{"compound": "monoclinic Ca2ZnWO6", "space_group": "#14", "method": "r2SCAN+rVV10", "magnetization M [μB per atom]": 0.00}
{"compound": "orthorhombic Na2Hg3S4", "space_group": "#72", "method": "r2SCAN+rVV10", "density ρ [g/cm3]": 6.02, "E_compound − E_competing phases [meV per atom]": 64, "cohesive energy per atom [eV/atom]": 2.42}